Simulation summary

Compound	Symmetry	Case	Method	Remark	Result
KBa3Hf2Nb2O12	P4/mmm	(100) surface	r2SCAN+rVV10	-	surface energy 1.32 J/m2
BaY2O4	Pnma	-	PBE0	without LO-TO splitting	highest zone-center phonon frequency 580 cm-1
ordered Cd0.8Zn0.2Te	R3m	-	r2SCAN and r2SCAN+rVV10	-	highest polar longitudinal frequency 189 cm-1
CuMn2WN4	I-4	-	r²SCAN	-	volume 12.0 Å³/atom
Sc0.25Ga0.75TaO4	P2/c	random substitutional alloy	HSE	-	calculated band gap 5.21 eV
Fr2WI6	Fm-3m	-	r2SCAN+U+rVV10	-	electrons per atom (filled shells, W 5d) 4.5; band centre from the valence band top (filled shells, W 5d) -2.92 eV; electrons per atom (filled shells, I 5p) 5.4; band centre from the valence band top (filled shells, I 5p) -1.52 eV
Ra4Nb4O11	P4/mmm	-	r2SCAN+DMFT at 600 K	-	magnetic ions' share of the states at the poorer edge of the gap by DMFT, taken as 0 if there is no gap or a wide band sets it 0.00 %
ZrTa2Ru2	Cmcm	-	r²SCAN	-	plasma frequency 4.03 eV; rms Fermi velocity 4.22 ×10⁵ m/s; resistivity times mean free path 13.7 ×10⁻¹⁶ Ω m²; lowest plasma frequency 2.30 eV; highest plasma frequency 4.82 eV; resistivity times mean free path along best axis 9.03 ×10⁻¹⁶ Ω m²